With r²SCAN+U, we obtain for FeNi2AsO6 (R3, no. 146) (calculated at 600 K) a lattice thermal conductivity of 6.6 W/mK, a lattice thermal conductivity κ_pure of isotopically pure material of 6.7 W/mK, a lattice thermal conductivity κ_L for 100 nm grains of 4.8 W/mK, a phonon thermal diffusivity D_ph of 1.7 mm²/s, a constant-volume volumetric heat capacity ρc_v of 3.92 MJ/(m³ K) and a C_v-weighted anharmonic phonon linewidth as % of frequency of 2.9.
With r²SCAN+rVV10, we obtain for SiSe2 (I-42d) (at 300 K) a lattice thermal conductivity of 6.8 W/mK, a lattice thermal conductivity κ_pure of isotopically pure material of 7.1 W/mK, a lattice thermal conductivity κ_L for 100 nm grains of 4.5 W/mK, a phonon thermal diffusivity D_ph of 4.7 mm²/s, a constant-volume volumetric heat capacity ρc_v of 1.44 MJ/(m³ K) and a C_v-weighted anharmonic phonon linewidth as % of frequency of 0.66.
Calculations on Se2S (C2, no. 5) (calculated at 300 K) with r²SCAN+rVV10 yield a phononic part of the thermal conductivity for heat flow along the crystallographic a axis of 0.93 W/mK, a b-axis lattice thermal conductivity of 0.74 W/mK and a c-axis lattice thermal conductivity of 3.9 W/mK.
With r²SCAN+rVV10, we obtain for YPaSe4 (yttrium protactinium selenide) (C2/m, no. 12) (calculated at 600 K) a lattice thermal conductivity of 3.0 W/mK, a lattice thermal conductivity κ_pure of isotopically pure material of 3.0 W/mK, a lattice thermal conductivity κ_L for 100 nm grains of 2.1 W/mK, a phonon thermal diffusivity D_ph of 2.2 mm²/s, a constant-volume volumetric heat capacity ρc_v of 1.36 MJ/(m³ K) and a C_v-weighted anharmonic phonon linewidth as % of frequency of 2.5.
Calculations on ordered ZnSn0.5Ge0.5N2 (Pmn21, no. 31) (calculated at 600 K) with r2SCAN yield a lattice thermal conductivity of 19 W/mK, a lattice thermal conductivity κ_pure of isotopically pure material of 20 W/mK, a lattice thermal conductivity κ_L for 100 nm grains of 8.7 W/mK, a phonon thermal diffusivity D_ph of 6.3 mm²/s, a constant-volume volumetric heat capacity ρc_v of 3.07 MJ/(m³ K) and a C_v-weighted anharmonic phonon linewidth as % of frequency of 1.3.
With r2SCAN, we obtain for Fe2CaPN (Cmcm, no. 63) (calculated at 300 K) (remark: metallic, and in good metals electrons carry most of the heat; the lattice part leaves out scattering by electrons, so may be too high) a phononic part of the thermal conductivity for heat flow along the crystallographic a axis of 14 W/mK, a b-axis lattice thermal conductivity of 17 W/mK and a c-axis lattice thermal conductivity of 16 W/mK.
Calculations on HfTeSe (C2/m, no. 12) (calculated at 300 K) with r²SCAN+rVV10 yield a lattice thermal conductivity of 5.6 W/mK, a lattice thermal conductivity κ_pure of isotopically pure material of 5.6 W/mK, a lattice thermal conductivity κ_L for 100 nm grains of 3.3 W/mK, a phonon thermal diffusivity D_ph of 4.0 mm²/s, a constant-volume volumetric heat capacity ρc_v of 1.41 MJ/(m³ K) and a C_v-weighted anharmonic phonon linewidth as % of frequency of 1.3.
Calculations on yttrium dioxymonocyanamide (P-3m1, no. 164) (calculated at 300 K) with r2SCAN yield a lattice thermal conductivity of 9.6 W/mK, a lattice thermal conductivity κ_pure of isotopically pure material of 9.6 W/mK, a lattice thermal conductivity κ_L for 100 nm grains of 7.1 W/mK, a phonon thermal diffusivity D_ph of 4.5 mm²/s, a constant-volume volumetric heat capacity ρc_v of 2.15 MJ/(m³ K) and a C_v-weighted anharmonic phonon linewidth as % of frequency of 1.8.
Calculations on the Mn-Al compound Mn2Al3 (P4132, no. 213) (calculated at 300 K) with r2SCAN (remark: metallic, and in good metals electrons carry most of the heat; the lattice part leaves out scattering by electrons, so may be too high) yield a lattice thermal conductivity of 5.2 W/mK, a lattice thermal conductivity κ_pure of isotopically pure material of 5.2 W/mK, a lattice thermal conductivity κ_L for 100 nm grains of 4.0 W/mK, a phonon thermal diffusivity D_ph of 1.9 mm²/s, a constant-volume volumetric heat capacity ρc_v of 2.65 MJ/(m³ K) and a C_v-weighted anharmonic phonon linewidth as % of frequency of 1.1.
Calculations on SrAlB3O7 (Cmme) (at 300 K) with r2SCAN yield a lattice thermal conductivity of 12 W/mK, a lattice thermal conductivity κ_pure of isotopically pure material of 12 W/mK, a lattice thermal conductivity κ_L for 100 nm grains of 7.6 W/mK, a phonon thermal diffusivity D_ph of 4.7 mm²/s, a constant-volume volumetric heat capacity ρc_v of 2.62 MJ/(m³ K) and a C_v-weighted anharmonic phonon linewidth as % of frequency of 1.1.
With r2SCAN, we obtain for α-calcium dihydride (calculated at 600 K) a phononic part of the thermal conductivity for heat flow along the crystallographic a axis of 5.0 W/mK, a b-axis lattice thermal conductivity of 5.3 W/mK and a c-axis lattice thermal conductivity of 4.8 W/mK.
Calculations on Rb2W3O9(TeO3) (P31c) (at 600 K) with r2SCAN yield a lattice thermal conductivity of 0.91 W/mK, a lattice thermal conductivity κ_pure of isotopically pure material of 0.91 W/mK, a lattice thermal conductivity κ_L for 100 nm grains of 0.89 W/mK, a phonon thermal diffusivity D_ph of 0.38 mm²/s, a constant-volume volumetric heat capacity ρc_v of 2.42 MJ/(m³ K) and a C_v-weighted anharmonic phonon linewidth as % of frequency of 7.0.
Calculations on PtScTaO6 (platinum scandium tantalum oxide) (P42nm, no. 102) (calculated at 300 K) with r2SCAN yield a lattice thermal conductivity of 15 W/mK, a lattice thermal conductivity κ_pure of isotopically pure material of 15 W/mK, a lattice thermal conductivity κ_L for 100 nm grains of 7.7 W/mK, a phonon thermal diffusivity D_ph of 5.8 mm²/s, a constant-volume volumetric heat capacity ρc_v of 2.65 MJ/(m³ K) and a C_v-weighted anharmonic phonon linewidth as % of frequency of 1.2.
Calculations on Sr3Li4Si2N6 (C2/m, no. 12) (calculated at 300 K) with r2SCAN yield a lattice thermal conductivity of 3.1 W/mK, a lattice thermal conductivity κ_pure of isotopically pure material of 3.1 W/mK, a lattice thermal conductivity κ_L for 100 nm grains of 2.5 W/mK, a phonon thermal diffusivity D_ph of 1.3 mm²/s, a constant-volume volumetric heat capacity ρc_v of 2.46 MJ/(m³ K) and a C_v-weighted anharmonic phonon linewidth as % of frequency of 2.8.
With r2SCAN, we obtain for Cu6TiMoSe8 (copper titanium molybdenum selenide) (P-42m, no. 111) (calculated at 300 K) a phononic part of the thermal conductivity for heat flow along the crystallographic a axis of 5.1 W/mK, a b-axis lattice thermal conductivity of 5.1 W/mK and a c-axis lattice thermal conductivity of 5.3 W/mK.
With r2SCAN, we obtain for Co3InSnS2 (R-3m) (at 600 K) a lattice thermal conductivity of 2.6 W/mK, a lattice thermal conductivity κ_pure of isotopically pure material of 2.6 W/mK, a lattice thermal conductivity κ_L for 100 nm grains of 2.2 W/mK, a phonon thermal diffusivity D_ph of 0.99 mm²/s, a constant-volume volumetric heat capacity ρc_v of 2.62 MJ/(m³ K) and a C_v-weighted anharmonic phonon linewidth as % of frequency of 3.8.
Calculations on calcium zinc oxysulfide (P63mc, no. 186) (calculated at 300 K) with r2SCAN yield a phononic part of the thermal conductivity for heat flow along the crystallographic a axis of 7.6 W/mK, a b-axis lattice thermal conductivity of 7.6 W/mK and a c-axis lattice thermal conductivity of 6.0 W/mK.
With r2SCAN, we obtain for BaBiO4B (Pnma, no. 62) (calculated at 600 K) a lattice thermal conductivity of 1.3 W/mK, a lattice thermal conductivity κ_pure of isotopically pure material of 1.4 W/mK, a lattice thermal conductivity κ_L for 100 nm grains of 1.2 W/mK, a phonon thermal diffusivity D_ph of 0.56 mm²/s, a constant-volume volumetric heat capacity ρc_v of 2.39 MJ/(m³ K) and a C_v-weighted anharmonic phonon linewidth as % of frequency of 6.5.
Calculations on NiIn2SnO6 (nickel indium tin oxide) (R3, no. 146) (calculated at 300 K) with r²SCAN+U yield a phononic part of the thermal conductivity for heat flow along the crystallographic a axis of 11 W/mK, a b-axis lattice thermal conductivity of 11 W/mK and a c-axis lattice thermal conductivity of 11 W/mK.
Calculations on NiPtHfO6 (nickel platinum hafnium oxide) (P42nm, no. 102) (calculated at 600 K) with r²SCAN+U yield a lattice thermal conductivity of 3.2 W/mK, a lattice thermal conductivity κ_pure of isotopically pure material of 3.2 W/mK, a lattice thermal conductivity κ_L for 100 nm grains of 2.5 W/mK, a phonon thermal diffusivity D_ph of 0.94 mm²/s, a constant-volume volumetric heat capacity ρc_v of 3.42 MJ/(m³ K) and a C_v-weighted anharmonic phonon linewidth as % of frequency of 3.3.
Calculations on NiSiTe (Pca21, no. 29) (calculated at 600 K) with r2SCAN (remark: metallic, and in good metals electrons carry most of the heat; the lattice part leaves out scattering by electrons, so may be too high) yield a phononic part of the thermal conductivity for heat flow along the crystallographic a axis of 4.4 W/mK, a b-axis lattice thermal conductivity of 3.2 W/mK and a c-axis lattice thermal conductivity of 5.2 W/mK.
With r²SCAN+rVV10, we obtain for CsSmMnSe3 (cesium samarium manganese selenide) (Cmcm, no. 63) (calculated at 300 K) a phononic part of the thermal conductivity for heat flow along the crystallographic a axis of 2.3 W/mK, a b-axis lattice thermal conductivity of 0.66 W/mK and a c-axis lattice thermal conductivity of 1.3 W/mK.
Calculations on ZnBeSe2 (zinc beryllium selenide) (I-42d, no. 122) (calculated at 600 K) with r2SCAN yield a phononic part of the thermal conductivity for heat flow along the crystallographic a axis of 7.9 W/mK, a b-axis lattice thermal conductivity of 7.9 W/mK and a c-axis lattice thermal conductivity of 8.0 W/mK.
With r²SCAN+rVV10, we obtain for CsCoScSe3 (cesium cobalt scandium selenide) (Cmcm, no. 63) (calculated at 300 K) a phononic part of the thermal conductivity for heat flow along the crystallographic a axis of 3.4 W/mK, a b-axis lattice thermal conductivity of 0.93 W/mK and a c-axis lattice thermal conductivity of 2.1 W/mK.
With r2SCAN, we obtain for CoMn2S4 (cobalt manganese sulfide) (C2/m, no. 12) (calculated at 300 K) (remark: metallic, and in good metals electrons carry most of the heat; the lattice part leaves out scattering by electrons, so may be too high) a phononic part of the thermal conductivity for heat flow along the crystallographic a axis of 1.3 W/mK, a b-axis lattice thermal conductivity of 1.8 W/mK and a c-axis lattice thermal conductivity of 1.4 W/mK.
Calculations on chalcopyrite LiInTe2 (I-42d) (at 300 K) with r²SCAN+rVV10 yield a lattice thermal conductivity of 4.5 W/mK, a lattice thermal conductivity κ_pure of isotopically pure material of 4.5 W/mK, a lattice thermal conductivity κ_L for 100 nm grains of 2.2 W/mK, a phonon thermal diffusivity D_ph of 3.7 mm²/s, a constant-volume volumetric heat capacity ρc_v of 1.19 MJ/(m³ K) and a C_v-weighted anharmonic phonon linewidth as % of frequency of 1.3.
Calculations on ThNCl (P4/nmm) (at 300 K) with r2SCAN yield a phononic part of the thermal conductivity for heat flow along the crystallographic a axis of 11 W/mK, a b-axis lattice thermal conductivity of 11 W/mK and a c-axis lattice thermal conductivity of 1.8 W/mK.
Calculations on Ag3NbSe4 (silver niobium selenide) (P-43m, no. 215) (calculated at 600 K) with r²SCAN+rVV10 yield a lattice thermal conductivity of 0.71 W/mK, a lattice thermal conductivity κ_pure of isotopically pure material of 0.71 W/mK, a lattice thermal conductivity κ_L for 100 nm grains of 0.56 W/mK, a phonon thermal diffusivity D_ph of 0.50 mm²/s, a constant-volume volumetric heat capacity ρc_v of 1.42 MJ/(m³ K) and a C_v-weighted anharmonic phonon linewidth as % of frequency of 7.8.
With r2SCAN, we obtain for spinel magnesium gallium oxide (calculated at 600 K) a lattice thermal conductivity of 10 W/mK, a lattice thermal conductivity κ_pure of isotopically pure material of 10 W/mK, a lattice thermal conductivity κ_L for 100 nm grains of 6.0 W/mK, a phonon thermal diffusivity D_ph of 2.7 mm²/s, a constant-volume volumetric heat capacity ρc_v of 3.68 MJ/(m³ K) and a C_v-weighted anharmonic phonon linewidth as % of frequency of 3.3.
Calculations on ordered ZnGe0.5Si0.5N2 (I-4, no. 82) (calculated at 300 K) with r2SCAN yield a phononic part of the thermal conductivity for heat flow along the crystallographic a axis of 52 W/mK, a b-axis lattice thermal conductivity of 52 W/mK and a c-axis lattice thermal conductivity of 57 W/mK.
With r²SCAN+rVV10, we obtain for BaAs2P (C2/m, no. 12) (calculated at 600 K) a phononic part of the thermal conductivity for heat flow along the crystallographic a axis of 1.1 W/mK, a b-axis lattice thermal conductivity of 1.1 W/mK and a c-axis lattice thermal conductivity of 1.4 W/mK.
Calculations on scandium sesquiselenide (R-3m, no. 166) (calculated at 600 K) with r²SCAN+rVV10 yield a lattice thermal conductivity of 2.6 W/mK, a lattice thermal conductivity κ_pure of isotopically pure material of 2.6 W/mK, a lattice thermal conductivity κ_L for 100 nm grains of 2.1 W/mK, a phonon thermal diffusivity D_ph of 1.5 mm²/s, a constant-volume volumetric heat capacity ρc_v of 1.69 MJ/(m³ K) and a C_v-weighted anharmonic phonon linewidth as % of frequency of 3.4.